DFT results

At the r2SCAN level, cubic PtIn2 (space group Fm-3m, No. 225) shows an average linear thermal expansivity at T = 300 K of 11.6 ppm/°C, a mean coefficient of linear thermal expansion from 300 to 1000 K of 12.0 ppm/°C, a mean linear CTE at 300 K (full QHA) of 12.6 ppm/°C, an electronic contribution to the thermal expansion coefficient of 0.1 ppm/°C, a mode-averaged Grüneisen parameter ⟨γ⟩ at T = 300 K of 1.99 and a rate of pressure rise with temperature at constant volume at 300 K of 3.7 MPa/K.

When CuAlO2 (delafossite, R-3m) is measured, the linear thermal expansion coefficient is 11.2 10⁻⁶/K (along a, 298 to 1273 K). At the r2SCAN level, 2H-CuAlO2 (space group P63/mmc) shows an average linear thermal expansivity at T = 300 K of 6.3 ppm/°C, a mean coefficient of linear thermal expansion from 300 to 1000 K of 8.2 ppm/°C, a mean linear CTE at 300 K (full QHA) of 6.5 ppm/°C, a mode-averaged Grüneisen parameter ⟨γ⟩ at T = 300 K of 1.14, a rate of pressure rise with temperature at constant volume at 300 K of 3.3 MPa/K and a ZPE-induced relative change in equilibrium volume of 0.89 % of volume.

According to r2SCAN, barium tetragermanate-type BaSi4O9 (space group P321, No. 150) has an average linear thermal expansivity at T = 300 K of 4.7 ppm/°C, a mean coefficient of linear thermal expansion from 300 to 1000 K of 6.1 ppm/°C, a mean linear CTE at 300 K (full QHA) of 4.7 ppm/°C, a mode-averaged Grüneisen parameter ⟨γ⟩ at T = 300 K of 0.77, a rate of pressure rise with temperature at constant volume at 300 K of 1.7 MPa/K and a ZPE-induced relative change in equilibrium volume of 0.69 % of volume.

In experiments on Co (Fm-3m), the linear thermal expansion coefficient is 12.3 10⁻⁶/K (cubic, 298 K). In experiments on Co (P63/mmc), the Grüneisen parameter is 1.87 (298 K, from expansion, compressibility and heat capacity). According to r2SCAN, cubic Co (space group Fm-3m, No. 225) has an average linear thermal expansivity at T = 300 K of 8.5 ppm/°C, a mean coefficient of linear thermal expansion from 300 to 1000 K of 9.0 ppm/°C, a mean linear CTE at 300 K (full QHA) of 8.9 ppm/°C, an electronic contribution to the thermal expansion coefficient of -0.1 ppm/°C, a mode-averaged Grüneisen parameter ⟨γ⟩ at T = 300 K of 1.47 and a rate of pressure rise with temperature at constant volume at 300 K of 5.2 MPa/K.